DFT-r2SCAN run on Yb2Cu2Al (space group No. 71) finished: average volume per atom = 19.7 Å³ per atom